{"compound": "LaIrIn₂", "space_group": "Cmcm, No. 63", "method": "r2SCAN", "product of resistivity and electron mean free path along the least favourable axis [×10⁻¹⁶ Ω m²]": 21.4}
{"compound": "CdPdRh2O6", "space_group": "Cmmm", "method": "r2SCAN", "product of resistivity and electron mean free path along the least favourable axis [×10⁻¹⁶ Ω m²]": 54.5, "spin polarization P of the electric current [%]": -23}
{"compound": "CaVB4", "space_group": "P6/mmm", "method": "r2SCAN", "product of resistivity and electron mean free path along the least favourable axis [×10⁻¹⁶ Ω m²]": 24.6}
{"compound": "Mo₂Rh₃Pt₃", "space_group": "P6̄m2, No. 187", "method": "r2SCAN", "product of resistivity and electron mean free path along the least favourable axis [×10⁻¹⁶ Ω m²]": 11.5}
{"compound": "Ba₂In₄GaAl₃", "space_group": "P4̄m2, No. 115", "method": "r2SCAN", "product of resistivity and electron mean free path along the least favourable axis [×10⁻¹⁶ Ω m²]": 88.8}
{"compound": "Mg3Pd4", "space_group": "R-3", "method": "r2SCAN", "product of resistivity and electron mean free path along the least favourable axis [×10⁻¹⁶ Ω m²]": 17.1}
{"compound": "Ag₆RhF₈", "space_group": "R3̄m, No. 166", "method": "r2SCAN", "product of resistivity and electron mean free path along the least favourable axis [×10⁻¹⁶ Ω m²]": 68.5}
{"compound": "Sr2Zn3Ga2", "space_group": "C2/m", "method": "r2SCAN", "product of resistivity and electron mean free path along the least favourable axis [×10⁻¹⁶ Ω m²]": 34.6}
{"compound": "Sc₈As₃Te₄S", "space_group": "R3̄m, No. 166", "method": "r2SCAN", "product of resistivity and electron mean free path along the least favourable axis [×10⁻¹⁶ Ω m²]": 47.3}
{"compound": "La3Cu4Ga2", "space_group": "C2/m", "method": "r2SCAN", "product of resistivity and electron mean free path along the least favourable axis [×10⁻¹⁶ Ω m²]": 26.1}
{"compound": "YIn₂GeTe₄", "space_group": "P2/m, No. 10", "method": "r²SCAN+rVV10", "product of resistivity and electron mean free path along the least favourable axis [×10⁻¹⁶ Ω m²]": 56.0}
{"compound": "TiTa₂Te₄", "space_group": "C2/m, No. 12", "method": "r2SCAN", "product of resistivity and electron mean free path along the least favourable axis [×10⁻¹⁶ Ω m²]": 86.2}
{"compound": "Y₃IrSi₃", "space_group": "C2/m, No. 12", "method": "r2SCAN", "product of resistivity and electron mean free path along the least favourable axis [×10⁻¹⁶ Ω m²]": 38.9}
{"compound": "Zr₂PdAu", "space_group": "P4/mmm, No. 123", "method": "r2SCAN", "product of resistivity and electron mean free path along the least favourable axis [×10⁻¹⁶ Ω m²]": 7.50}
{"compound": "Zr₂Nb₂Ru", "space_group": "I4/mmm, No. 139", "method": "r2SCAN", "product of resistivity and electron mean free path along the least favourable axis [×10⁻¹⁶ Ω m²]": 28.7}
{"compound": "TaCoIr", "space_group": "C2/m", "method": "r2SCAN", "product of resistivity and electron mean free path along the least favourable axis [×10⁻¹⁶ Ω m²]": 20.0, "spin polarization P of the electric current [%]": 30}